Within HSE06 with spin-orbit coupling where it matters, averaged at 300 K, In2Zn4As3I5 (#25) (carriers: both) is found to have a ⟨mh*⟩ (HSE06) of 0.25 mₑ.